Simulation summary

Pt5Cu in Cmmm / MEAM (force field) / V/N 14.6 Å3/atom